First-principles data

r2SCAN run on α-europium(III) molybdate finished: bulk elastic modulus = 65 GPa
r2SCAN run on Sc3Fe2Ge3 (space group Cmcm) finished: bulk elastic modulus = 102 GPa